| compound | symmetry | method | RPA stabilization energy of the lowest antiferro- or ferrimagnetic order over FM [meV per magnetic atom] |
|---|---|---|---|
| CrOF | Pmn2₁ | derived from the RPA on the spins' coupling (on r²SCAN+U's orbitals) | 10 |